DFT results

NiTiSiO5 [C2/m] / r2SCAN+U / energy of formation -2.53 eV per atom
Sr-Au-Al compound Sr2AuAl3 [Fmmm, #69] / r2SCAN meta-GGA / energy of formation -0.43 eV per atom
Hf-V-Al compound HfVAl2 [I4/mmm, #139] / HSE06 hybrid DFT / energy of formation -0.33 eV per atom
Ca2Al2Se5 (calcium aluminum selenide) [P-3m1, #164] / r2SCAN+D3(BJ) / energy of formation -1.53 eV per atom
Hf3SnS7Se [P3m1] / r2SCAN+D3(BJ) / energy of formation -1.52 eV per atom
Sc-Al compound Sc5Al4 [C2/m, #12] / r2SCAN meta-GGA / energy of formation -0.35 eV per atom
Fr3UF7 (francium uranium fluoride) [Cm, #8] / r2SCAN+U / energy of formation -3.44 eV per atom
Sr2FeAuO6 [R-3] / DFT (PBEsol) (remark: not the ground state) / energy of formation -1.63 eV per atom